Crystal  Symmetry  Theory  Result
pyrite FeS2  Pa-3  GGA-PBEsol  cell volume (Z = 4) 150.9 Å³
trigonal Be$_{5}$MgMn$_{3}$Nb$_{3}$  P3m1, no. 156  r²SCAN  volume of the conventional unit cell (12 atoms) 150.6 Å³; volume per atom 12.55 Å³
Sr2SnBi2  Immm  GGA-PBEsol  cell volume 335.8 Å³; number of formula units Z 2
orthorhombic K$_{3}$P$_{3}$W  Cmce, no. 64  r2SCAN+rVV10  unit cell volume 1644 Å³; number of formula units Z 8
monoclinic Be$_{3}$O$_{4}$Zn  Pm, no. 6  DFT-LDA  volume of the conventional unit cell 62.66 Å³; number of formula units Z 1
monoclinic Ge$_{2}$Se$_{6}$Te  C2/m, no. 12  r2SCAN+rVV10  unit cell volume 443.5 Å³; number of atoms in the cell 18; volume per atom 24.64 Å³
CuAl2  P21/m  HSE  unit cell volume 87.69 Å³; number of formula units Z 2; volume per atom 14.62 Å³
triclinic AgCl$_{6}$Li$_{2}$Ni  P1, no. 1  r2SCAN+U  volume of the conventional unit cell (10 atoms) 200.4 Å³
Y4Ag3Zn  P4/mmm  PET-MAD-S 1.6 (machine-learned potential)  conventional cell volume 189.1 Å³; number of formula units Z 1; volume per atom 23.63 Å³
Ra2ZnBi2  Ibam  r2SCAN+rVV10  unit-cell volume 796.8 Å³; number of atoms in the cell 20
HoSCl  Pmmn  SevenNet-0+D3(BJ) (machine-learned potential)  conventional cell volume (Z = 2) 152.9 Å³; volume per atom 25.48 Å³
CdSnO3  P21/m  r²SCAN  cell volume V (10 atoms) 149.9 Å³; volume per atom 14.99 Å³
tetragonal HgMgP$_{4}$Si$_{2}$  I$\bar{4}$, no. 82  GGA-PBEsol  conventional cell volume (16 atoms) 332.2 Å³
Ba4GeO3  Cmcm  r²SCAN  unit-cell volume 776.3 Å³; number of atoms in the cell 32; volume per atom 24.26 Å³
trigonal Al$_{2}$CuNi$_{3}$  P3m1, no. 156  PET-OMat-S (machine-learned potential)  conventional cell volume 73.79 Å³; number of formula units Z 1
cubic AsMgNa  F$\bar{4}$3m, no. 216  r²SCAN  volume of the conventional unit cell 272.8 Å³; number of formula units Z 4; volume per atom 22.74 Å³
tetragonal Ge$_{2}$Hf$_{2}$Mo  P4/mbm, no. 127  HSE  conventional cell volume 173.3 Å³; number of formula units Z 2
NaTaO2  P63/mmc  vdW-DF-C09  cell volume 86.75 Å³; number of atoms in the cell 8
orthorhombic CdHgSeTe  Pmm2, no. 25  WC  unit-cell volume (4 atoms) 126.8 Å³
hexagonal N$_{2}$NbTa  P$\bar{6}$m2, no. 187  GGA-PBEsol  unit cell volume 42.61 Å³; number of formula units Z 1
Sr4In2Au6Sn7Ge  I-42m  HSE  unit-cell volume (40 atoms) 1014 Å³
orthorhombic O$_{4}$SnTe  Cmmm, no. 65  DFT-LDA  volume of the conventional unit cell 156.8 Å³; number of atoms in the cell 12
monoclinic CaF$_{2}$P$_{2}$Pt$_{3}$  C2/m, no. 12  r²SCAN  volume of the unit cell (Z = 8) 1032 Å³
cubic silicon dioxide (SiO$_{2}$)  I$\bar{4}$3m, no. 217  GGA-PBE  unit-cell volume 696.6 Å³; number of atoms in the cell 36